DFT results

compound, space group, system, theory, remark, result
Rb2Cr(SO4)2·6H2O, P21/c, -, HSE06, -, calculated Eg^dir 3.89 eV
YVRu2, P4/mmm, -, r2SCAN, -, heat of formation -0.26 eV per atom
Mg3Au4Zn4, Immm, -, r2SCAN, -, mean Bader basin volume V_Bader of Mg 6.1 Å^3; mean Bader basin volume V_Bader of Au 27.8 Å^3; mean Bader basin volume V_Bader of Zn 16.1 Å^3
CuF₆Li₃, R3, -, r2SCAN, -, heat of formation -2.63 eV per atom
Au₂Hg₂Y₂Zn, Cm, -, HSE06, -, heat of formation -0.61 eV per atom
AlCuHfNi, P6₃mc, -, r2SCAN, -, principal component of the electric field gradient at the aluminum site 4.17 ×10²¹ V/m²; η of the EFG at Al 0.00; Al quadrupolar coupling magnitude 14.8 MHz; highest nuclear quadrupole resonance frequency of aluminum 4.43 MHz
NbSi₄Ti(110), C2/m, 10.2 Å film, rVV10, -, density of states within about 0.2 eV of the Fermi energy 0.491 states/eV per atom
P₄Th₃, I-43d, at 300 K, r2SCAN, -, upper cut-off frequency enclosing 50% of the integrated spectral thermal conductivity κ(ω) for 100 nm grains 69 cm⁻¹; upper cut-off frequency enclosing 90% of the integrated spectral thermal conductivity κ(ω) for 100 nm grains 119 cm⁻¹
corundum-type Mg4Ta2O9, P-3c1, "Li on Mg's site, site 4d at 1/3 2/3 0.31", r2SCAN with HSE06 band edges, -, "ZPL energy for electron capture by the 0 charge state 4.51 eV; dFC (electron capture, initial charge state 0) 1.51 eV; avg. phonon energy (e⁻ capture at q = 0) 62 meV; lower limit on the Huang–Rhys factor for electron capture by a center of charge 0 24.2; classical activation energy for non-radiative electron capture by a centre of charge 0 1.50 eV; vertical emission energy for radiative electron capture by the 0 state 3.01 eV"
film of tetragonal Cu₂WS₄(001) on t-HfO₂(100), -, -, r2SCAN+rVV10, -, work of separation W_sep 0.44 J/m²; shortest film–substrate distance 2.93 angstrom; interface dipole barrier -0.24 eV
film of HfSb on a-ZrO₂, -, -, r2SCAN with HSE06 band edges, a learned potential made the glass; doubtful, p-type barrier height 4.20 eV
CuGaPt₄, C2/m, -, r2SCAN, -, bulk modulus B 233 GPa